Li5P (R3m); r²SCAN; volume of the unit cell (hexagonal axes, 18 atoms): 314.8 Å³
Sb7GaP2As6 (Pmm2); GGA-PBEsol; volume of the unit cell (16 atoms): 438.0 Å³
kawazulite (Bi2Te2Se); r²SCAN+rVV10; volume of the unit cell (hexagonal axes, Z = 3): 495.9 Å³
Al20V2La (Fd-3m); revPBE+D3; volume of the unit cell: 2926 Å³; number of formula units Z: 8; volume per atom: 15.90 Å³
hcp Zn; HSE06+D3; volume of the unit cell: 28.46 Å³; number of atoms in the cell: 2
Al2B (P63/mmc); SCAN+rVV10; volume of the unit cell: 92.27 Å³; number of formula units Z: 2; volume per atom: 15.38 Å³
InAg (Pm-3m); DFT-LDA; volume of the unit cell (Z = 1): 38.26 Å³
CrV3Zr4Ge4 (C2/m); SevenNet-0 (machine-learned potential); volume of the unit cell (Z = 2): 405.9 Å³; volume per atom: 16.91 Å³